Formula & Space group & System & Functional & Specific surface energy [J/m2] \\
\hline
SrPtAl intermetallic & P-6m2 & (10-11) surface & r2SCAN & 0.8 \\
copper neptunium sulfide CuNpS2 & P21/c & (11-1) surface & r2SCAN & 0.6 \\